Computed values

With DFT (r2SCAN), we obtain for Hf3Pd2PtAl3 (space group P-6) a distance to the convex hull of 0.0 meV per atom, a crystal binding energy relative to isolated atoms of 5.75 eV/atom, an electronic density of states at the Fermi level N(E$_F$) of 0.47 per eV per atom, a band-structure Sommerfeld coefficient γ$_{band}$ of 9.90 mJ/(mol K²), a calculated density of 10.92 g/cm³ and a ΔE$_f$ with SOC of -0.897 eV/atom.
Calculations on monoclinic La$_4$Ni$_2$Au$_5$ (space group P2/m, No. 10) with DFT (r2SCAN) yield a distance to the convex hull of 53 meV per atom, a crystal binding energy relative to isolated atoms of 4.54 eV/atom, an electronic density of states at the Fermi level N(E$_F$) of 0.71 per eV per atom, a band-structure Sommerfeld coefficient γ$_{band}$ of 18.5 mJ/(mol K²), a calculated density of 10.59 g/cm³ and a ΔE$_f$ with SOC of -0.715 eV/atom.
Calculations on triclinic SrFeIrO$_5$ (space group P$\bar{1}$, No. 2) with r2SCAN+U yield a vibrational entropy at 50 K of 12.8 J/(mol K), a vibrational entropy at 100 K of 44.0 J/(mol K), a vibrational entropy at 200 K of 109.6 J/(mol K), a vibrational entropy at 298 K of 165.6 J/(mol K), a vibrational entropy at 600 K of 285.6 J/(mol K) and a vibrational entropy at 1000 K of 383.2 J/(mol K).
With DFT (r2SCAN), we obtain for HfFe4Zn8 (space group I4/mmm) a distance to the convex hull of 93 meV per atom, a crystal binding energy relative to isolated atoms of 2.84 eV/atom, an electronic density of states at the Fermi level N(E$_F$) of 0.62 per eV per atom, a band-structure Sommerfeld coefficient γ$_{band}$ of 19.0 mJ/(mol K²), a calculated density of 8.44 g/cm³ and a ΔE$_f$ with SOC of -0.013 eV/atom.
With r2SCAN+rVV10, we obtain for Si$_{0.68}$Ca$_{0.25}$Zr$_{0.07}$O$_x$N$_y$ glass (N/(N+O) = 0.05) (remark: a learned potential made the glass) a vibrational entropy at room temperature of 1.90 k_B per atom and a zero-point energy per atom of 93.0 meV per atom.
With DFT (r2SCAN), we obtain for orthorhombic MgCoGa (space group Imma, No. 74) a distance to the convex hull of 0.0 meV per atom, a crystal binding energy relative to isolated atoms of 3.29 eV/atom, an electronic density of states at the Fermi level N(E$_F$) of 0.38 per eV per atom, a band-structure Sommerfeld coefficient γ$_{band}$ of 2.67 mJ/(mol K²) and a calculated density of 5.79 g/cm³.
Calculations on cubic TaCo$_4$Cu (space group F$\bar{4}$3m, No. 216) with PBEsol+DMFT yield a γ$_{el}$ of 38.022 mJ/(mol K²).
With r2SCAN+rVV10, harmonic, at constant volume, we obtain for cubic LiRuIn$_2$ (space group Fm$\bar{3}$m, No. 225) a constant-volume heat capacity at 298 K (r2SCAN, harmonic approximation) of 92.4 J/(mol K).
With r2SCAN+U, we obtain for Ga4Cr2O9 (space group P-3c1) a vibrational entropy at 50 K of 6 J/(mol K), a vibrational entropy at 100 K of 38 J/(mol K), a vibrational entropy at 200 K of 135 J/(mol K), a vibrational entropy at 298 K of 230 J/(mol K), a vibrational entropy at 600 K of 448 J/(mol K) and a vibrational entropy at 1000 K of 630 J/(mol K).
With r2SCAN+rVV10, we obtain for defect chalcopyrite zinc gallium telluride (ZnGa2Te4) a constant-volume heat capacity (Cv, 50 K) of 75.6 J/(mol K), a constant-volume heat capacity (Cv, 100 K) of 128.8 J/(mol K), a constant-volume heat capacity (Cv, 200 K) of 160.3 J/(mol K), a constant-volume heat capacity (Cv, 298 K) of 168.0 J/(mol K), a constant-volume heat capacity (Cv, 600 K) of 172.9 J/(mol K) and a constant-volume heat capacity (Cv, 1000 K) of 174.3 J/(mol K). When ZnGa2Te4 (phase not stated) is measured, the heat capacity is 174.8 J/(mol K) (300 K, smoothed values).
With DFT (r2SCAN), we obtain for rhombohedral CaHf(BO$_3$)$_2$ (space group R$\bar{3}$, No. 148) a constant-volume heat capacity (Cv, 50 K) of 22 J/(mol K), a constant-volume heat capacity (Cv, 100 K) of 65 J/(mol K), a constant-volume heat capacity (Cv, 200 K) of 124 J/(mol K), a constant-volume heat capacity (Cv, 298 K) of 160 J/(mol K), a constant-volume heat capacity (Cv, 600 K) of 212 J/(mol K) and a constant-volume heat capacity (Cv, 1000 K) of 234 J/(mol K).
With DFT (r2SCAN), we obtain for cubic TiFeRhSi (space group F$\bar{4}$3m, No. 216) a distance to the convex hull of 62 meV per atom, a crystal binding energy relative to isolated atoms of 5.57 eV/atom, an electronic density of states at the Fermi level N(E$_F$) of 0.30 per eV per atom, a band-structure Sommerfeld coefficient γ$_{band}$ of 2.84 mJ/(mol K²) and a calculated density of 7.63 g/cm³.